Computed values

Q: What does r2SCAN give for ScNi2Au [P4/mmm]?
A: The E_form is -0.5 eV/atom.

Q: What does r2SCAN give for PdPt2Zn [Cmmm]?
A: The 4d-projected electron count per Pd site in the occupied bands is 9.2, the Pd 4d-band center vs. EF (occupied states) is -3.06 eV, the 5d-projected electron count per Pt site in the occupied bands is 9.1, the Pt 5d-band center vs. EF (occupied states) is -3.17 eV, the 3d-projected electron count per Zn site in the occupied bands is 10 and the Zn 3d-band center vs. EF (occupied states) is -7.22 eV.

Q: What does r2SCAN+rVV10 give for K3Pr2ErTe6 [C2/m]?
A: The effective mass of electrons along the crystallographic a axis is 0.43 m_e, the b-axis electron effective mass is 0.43 m_e and the electron effective mass perpendicular to the ab plane is 0.73 m_e.

Task: estimate the r2SCAN result for ScNi3B2 [Imma].
Answer: CIELAB lightness L* 74, CIELAB red-green coordinate a* 4, CIELAB b* 5 and metric chroma C*ab 7

Q: What does r2SCAN+U+rVV10 give for monoclinic CrCl3 (temperature: 300 K)?
A: The lattice thermal conductivity along the a axis within a single 100 nm grain is 7.8 W m⁻¹ K⁻¹, the lattice thermal conductivity along the b axis within a single 100 nm grain is 7.3 W m⁻¹ K⁻¹ and the intragranular κ_lat along the c axis (grain size 100 nm) is 1.7 W m⁻¹ K⁻¹.

Task: estimate the HSE06 result for WMo2Se4S2 [P3m1].
Answer: computed min. direct gap 1.32 eV, computed E_gap with SO coupling 1.13 eV and computed spin-orbit-corrected direct band-gap energy 1.21 eV

Q: What does PBEsol give for BaLiCuO2 [P-4m2] (superlattice, 2/2 stacking)?
A: The CBM effective mass is 0.47 m_e.

Task: estimate the r2SCAN result for Cr2CN [Pmm2].
Answer: bulk elastic modulus 334 GPa

Q: What does MACE-MPA-0 (machine-learned potential) give for K3Au3P2 [R-3m] (remark: doubtful: it relaxed to a cell whose proportions differ from the given one's by over 8%; without LO-TO splitting)?
A: The highest phonon wavenumber at q = 0 (without LO–TO splitting) is 306 cm⁻¹.

Q: What does r2SCAN give for the Pt3Ba/amorphous Al2O3 interface (remark: a learned potential made the glass; this method failed a lab check: effective work function on HfO₂)?
A: The EWF is 3.68 eV.

Task: estimate the r2SCAN result for BaLaTi2N5 [P4/mmm].
Answer: E_form -1.3 eV/atom

Task: estimate the r2SCAN result for YNb4N6 [Cmcm].
Answer: energy width ΔE of the hyperbolic window 0.33 eV and average imaginary part of the interband relative permittivity (800–2500 nm) 20

Q: What does HSE06@PBE give for defect chalcopyrite HgAl2Te4?
A: The computed bandgap energy is 1.8 eV.

Q: What does r2SCAN give for Ba2Ir3PtSn4 [P-4m2]?
A: The main component Vzz of the EFG tensor at Ba is 2.59 ×10²¹ V/m², the asymmetry parameter η of the Ba EFG tensor is 0.15, the abs(CQ) for Ba is 14.8 MHz and the highest pure quadrupole resonance frequency of barium is 7.42 MHz.

Q: What does r2SCAN+rVV10 give for Rb2BaSnTe4 [I-42m]?
A: The computed min. direct gap is 1.31 eV and the computed E_gap with SO coupling is 1.17 eV.

Task: estimate the G0W0+BSE result for Bi2Si2O7 [C2/m] (-0.5% biaxial strain in the (001) plane).
Answer: n_BSE(589 nm) 2.064